Ba3Al2P4 in Pnma, #62
functional: HSEsol
magnetic moment: 0.00 μB/formula unit